Simulation summary

With r2SCAN + SOC, we obtain for p-type conduction in tetragonal CaRbAs [#129] a thermopower S with 1e+18 carriers/cm³ at 300 K of 735 μV/K, a thermopower S with 1e+19 carriers/cm³ at 300 K of 537 μV/K, a thermopower S with 1e+20 carriers/cm³ at 300 K of 341 μV/K and a thermopower S with 1e+21 carriers/cm³ at 300 K of 162 μV/K. Calculations on p-type conduction in monoclinic Ta2Zn2O7 [#15] with r2SCAN + SOC yield a thermopower S with 1e+18 carriers/cm³ at 300 K of 685 μV/K, a thermopower S with 1e+19 carriers/cm³ at 300 K of 487 μV/K, a thermopower S with 1e+20 carriers/cm³ at 300 K of 294 μV/K and a thermopower S with 1e+21 carriers/cm³ at 300 K of 131 μV/K. With HSE06 + SOC, we obtain for n-type carriers in tetragonal Ti4Sr3BaO12 [#107] a thermopower S with 1e+18 carriers/cm³ at 300 K of -504 μV/K, a thermopower S with 1e+19 carriers/cm³ at 300 K of -309 μV/K, a thermopower S with 1e+20 carriers/cm³ at 300 K of -136 μV/K and a thermopower S with 1e+21 carriers/cm³ at 300 K of -58 μV/K. Calculations on n-type carriers in orthorhombic BiY3O7 [#63] with r2SCAN + SOC yield a thermopower S with 1e+18 carriers/cm³ at 300 K of -444 μV/K, a thermopower S with 1e+19 carriers/cm³ at 300 K of -251 μV/K, a thermopower S with 1e+20 carriers/cm³ at 300 K of -93 μV/K and a thermopower S with 1e+21 carriers/cm³ at 300 K of -25 μV/K. Calculations on p-type conduction in tetragonal LiGeBO4 [#82] with HSE06 + SOC yield a thermopower S with 1e+18 carriers/cm³ at 300 K of 825 μV/K, a thermopower S with 1e+19 carriers/cm³ at 300 K of 627 μV/K, a thermopower S with 1e+20 carriers/cm³ at 300 K of 429 μV/K and a thermopower S with 1e+21 carriers/cm³ at 300 K of 234 μV/K. With r2SCAN + SOC, we obtain for n-type carriers in SiS2-type BeCl2 a thermopower S with 1e+18 carriers/cm³ at 300 K of -433 μV/K, a thermopower S with 1e+19 carriers/cm³ at 300 K of -240 μV/K, a thermopower S with 1e+20 carriers/cm³ at 300 K of -85 μV/K and a thermopower S with 1e+21 carriers/cm³ at 300 K of -36 μV/K. With HSE06 + SOC, we obtain for p-type conduction in triclinic Te2O3F2 [#2] a thermopower S with 1e+18 carriers/cm³ at 300 K of 687 μV/K, a thermopower S with 1e+19 carriers/cm³ at 300 K of 490 μV/K, a thermopower S with 1e+20 carriers/cm³ at 300 K of 296 μV/K and a thermopower S with 1e+21 carriers/cm³ at 300 K of 120 μV/K. Calculations on p-type conduction in tetragonal IrNdSi3 [#107] with r2SCAN + SOC (remark: The undoped crystal's own electrons and holes change the coefficient by 10 μV/K or more up to 10²¹ per cm³ at 300 K, up to 10²¹ at 600 K and up to 10²¹ at 900 K, and the second set's often at heavier doping and lower temperature too. Those values hang on the overlap, and on giving electrons and holes the same relaxation time. In the DFT code and without spin-orbit coupling, HSE06 gives these bands no gap) yield a thermopower S with 1e+18 carriers/cm³ at 300 K of 2 μV/K, a thermopower S with 1e+19 carriers/cm³ at 300 K of 2 μV/K, a thermopower S with 1e+20 carriers/cm³ at 300 K of 2 μV/K and a thermopower S with 1e+21 carriers/cm³ at 300 K of 4 μV/K. Calculations on n-type carriers in orthorhombic Cu2RbBr3 [#63] with r2SCAN + SOC yield a thermopower S with 1e+18 carriers/cm³ at 300 K of -351 μV/K, a thermopower S with 1e+19 carriers/cm³ at 300 K of -166 μV/K and a thermopower S with 1e+20 carriers/cm³ at 300 K of -47 μV/K. Calculations on n-type carriers in monoclinic PbTiP2O8 [#15] with HSE06 + SOC yield a thermopower S with 1e+18 carriers/cm³ at 300 K of -718 μV/K, a thermopower S with 1e+19 carriers/cm³ at 300 K of -520 μV/K, a thermopower S with 1e+20 carriers/cm³ at 300 K of -322 μV/K and a thermopower S with 1e+21 carriers/cm³ at 300 K of -132 μV/K. With HSE06 + SOC, we obtain for electrons in LiH2AsO4 [Pna21] a thermopower S with 1e+18 carriers/cm³ at 300 K of -421 μV/K, a thermopower S with 1e+19 carriers/cm³ at 300 K of -229 μV/K and a thermopower S with 1e+20 carriers/cm³ at 300 K of -77 μV/K. With r2SCAN + SOC, we obtain for n-type carriers in monoclinic InTeBr [#14] a thermopower S with 1e+18 carriers/cm³ at 300 K of -526 μV/K, a thermopower S with 1e+19 carriers/cm³ at 300 K of -328 μV/K, a thermopower S with 1e+20 carriers/cm³ at 300 K of -142 μV/K and a thermopower S with 1e+21 carriers/cm³ at 300 K of -36 μV/K. Calculations on holes in iridarsenite (IrAs2) [P21/c] with r2SCAN + SOC (remark: The undoped crystal's own electrons and holes change the coefficient by 10 μV/K or more up to 10¹⁸ per cm³ at 900 K, and the second set's often at heavier doping and lower temperature too. Those values hang on the gap, and on giving electrons and holes the same relaxation time. r2SCAN usually makes a gap too narrow. HSE06 gives these bands a gap of 1.28 eV) yield a thermopower S with 1e+18 carriers/cm³ at 300 K of 505 μV/K, a thermopower S with 1e+19 carriers/cm³ at 300 K of 313 μV/K, a thermopower S with 1e+20 carriers/cm³ at 300 K of 160 μV/K and a thermopower S with 1e+21 carriers/cm³ at 300 K of 76 μV/K. Calculations on p-type conduction in tetragonal ordered Mg0.5Zn0.5Se [#122] with HSE06 + SOC yield a thermopower S with 1e+18 carriers/cm³ at 300 K of 541 μV/K, a thermopower S with 1e+19 carriers/cm³ at 300 K of 345 μV/K, a thermopower S with 1e+20 carriers/cm³ at 300 K of 164 μV/K and a thermopower S with 1e+21 carriers/cm³ at 300 K of 54 μV/K. Calculations on n-type carriers in monoclinic Ge2SiS4 [#14] with HSE06 + SOC yield a thermopower S with 1e+18 carriers/cm³ at 300 K of -623 μV/K, a thermopower S with 1e+19 carriers/cm³ at 300 K of -425 μV/K, a thermopower S with 1e+20 carriers/cm³ at 300 K of -233 μV/K and a thermopower S with 1e+21 carriers/cm³ at 300 K of -78 μV/K. With HSE06 + SOC, we obtain for p-type conduction in orthorhombic ordered BaTe0.25Se0.75 [#47] a thermopower S with 1e+18 carriers/cm³ at 300 K of 473 μV/K, a thermopower S with 1e+19 carriers/cm³ at 300 K of 286 μV/K, a thermopower S with 1e+20 carriers/cm³ at 300 K of 143 μV/K and a thermopower S with 1e+21 carriers/cm³ at 300 K of 52 μV/K.